DFT results

V2Ni3Pt4 (space group C2/m, monoclinic)
functional: r2SCAN
DOS(EF): 0.84 per eV per atom

C8H4N2O2 (space group P2_1/c, monoclinic)
functional: r²SCAN+rVV10 shifted to the HSE06 gap
static refractive index n(0): 1.88
ε∞: 3.52
index of refraction at 589 nm: 1.95
birefringence in the long-wavelength limit: 0.492
589 nm birefringence: 0.569
Abbe's number: 15

Ba2SnS4 (space group P2_1/c, monoclinic), free holes
functional: r²SCAN+SOC
Seebeck coefficient S at T = 600 K and doping concentration 1e+18 cm⁻³: 722 μV/K
Seebeck coefficient S at T = 600 K and doping concentration 1e+19 cm⁻³: 524 μV/K
Seebeck coefficient S at T = 600 K and doping concentration 1e+20 cm⁻³: 325 μV/K
Seebeck coefficient S at T = 600 K and doping concentration 1e+21 cm⁻³: 118 μV/K

SmPS (space group Pnma)
functional: r2SCAN
effective mass of electrons along the crystallographic a axis: 0.29 m_e
electron effective mass along [010]: 0.30 m_e
electron mass parallel to the c-axis: 0.42 m_e

SrCaNCl (space group P-3m1, trigonal)
functional: LDA
remark: without LO-TO splitting
highest optical phonon frequency at Γ: 507 cm⁻¹

Sc3Cu4Zn2 (space group C2/m, monoclinic)
functional: r2SCAN
bulk elastic modulus: 95 GPa

MgMn2O3 (space group C2/m)
functional: optB88-vdW
net magnetization: 0.00 μB per atom

Rb2TlNpF8 (space group I-4m2)
functional: r²SCAN+U
size of the spin moment per neptunium atom with spin-orbit interaction included: 1.70 μB
total spin moment M_spin with spin–orbit coupling (SOC): 1.88 μB per formula unit

IrO3 (space group R-3c), interstitial Li
functional: r2SCAN
E_bind (single Li interstitial): 3.81 eV
voltage for inserting one lithium atom: 3.81 V
effective volume of one added lithium atom: 7.9 Å^3
M_tot(host cell + one Li atom) − M_tot(host cell): 0.00 μB

Ba3BiSnO4 (space group P-1, triclinic)
functional: r2SCAN
enthalpy of formation: -2.24 eV per atom

Pd3H2 (space group R-3c, rhombohedral), spin-orbit: if heavy
functional: r²SCAN with the coupling to phonons
Sommerfeld coefficient γ (r2SCAN, SOC-corrected where applicable): 4.40 mJ/(mol K²)

ordered Ba0.5Sr0.5As3 (space group Cm, monoclinic), (1 0 0) facet, top layer half a plane of As, then 2 As and Sr
functional: r²SCAN+rVV10
WF: 4.38 eV

Na3AsS3 (space group P213), interstitial As, in the growth that favours it most
functional: r²SCAN with HSE06 band edges
defect formation energy at the valence band maximum (q = +2): 0.36 eV
defect formation energy at the valence band maximum (q = +1): -0.02 eV
defect formation energy at the valence band maximum (q = 0): 1.59 eV
defect formation energy at the valence band maximum (q = -1): 3.95 eV

FeS (space group Cmme)
functional: r²SCAN+rVV10
elastic constant C44: 15.0 GPa
elastic constant C55: 13.2 GPa
elastic constant C66: 22.6 GPa

rock-salt GaN (space group Fm-3m), at 300 K
functional: r2SCAN
third-order anharmonic force in classically sampled thermal configurations as a percent of the harmonic force: 14
percentage contribution of four-phonon processes to the scattering of heat-carrying phonons: 10
wave-like tunneling share of κL in percent: 5

CaScZnGa (space group F-43m)
functional: r2SCAN
elastic constant C11: 92.6 GPa
elastic constant C12: 42.7 GPa
elastic constant C44: 52.5 GPa

YCo2Zn5 (space group Immm, orthorhombic)
functional: r2SCAN
interband ε2 at 0.5 eV: 76
interband ε2 at 0.75 eV: 52
interband ε2 at 1 eV: 55
interband ε2 at 1.25 eV: 50
interband ε2 at 1.5 eV: 38
interband ε2 at 2 eV: 23

Tl2Ti(IO3)6 (space group R-3)
functional: r2SCAN
Tl root mean square displacement (1D RMSD) at 298 K: 0.158 Å
Ti root mean square displacement (1D RMSD) at 298 K: 0.105 Å
I root mean square displacement (1D RMSD) at 298 K: 0.103 Å
O root mean square displacement (1D RMSD) at 298 K: 0.135 Å

Mn2FeAlO6 (space group P1, triclinic)
functional: HSE06
highest Fe on-site moment magnitude within atom-centered spheres: 3.95 μB
highest Mn on-site moment magnitude within atom-centered spheres: 3.37 μB
highest O on-site moment magnitude within atom-centered spheres: 0.13 μB

Sr2AgO2I (space group R-3m, rhombohedral)
functional: SCAN
strong-absorption edge at α = 10 × 10⁴ cm⁻¹: 3.504 eV
589 nm reflectivity: 13.11 %
index of refraction at 589 nm: 2.135
589 nm extinction coefficient: 0.000
index of refraction at 193 nm: 2.320
193 nm extinction coefficient: 0.929

WICl3 (space group C2/c, monoclinic)
functional: r²SCAN+U+rVV10
theoretical band gap Eg: 1.16 eV

CuTe (001) [Pmmn]/Ir2Si (001) [Pnma] stack
functional: r²SCAN+rVV10
interface separation energy: 1.63 J m-2
shortest interfacial contact distance: 2.57 Å
Φ(film) − Φ(substrate): -0.49 eV

AgGa3Al (space group P6_3mc, hexagonal)
functional: r2SCAN
Ag-site Vzz: 1.40 ×10²¹ V/m²
quadrupole asymmetry parameter for silver: 0.00
Al-site Vzz: -0.03 ×10²¹ V/m²

Ti2FeNiSb2 (space group R3m, rhombohedral)
functional: r2SCAN
shortest Ti–Fe distance: 2.39 Å
shortest Fe–Sb distance: 2.52 Å
shortest Ni–Sb distance: 2.55 Å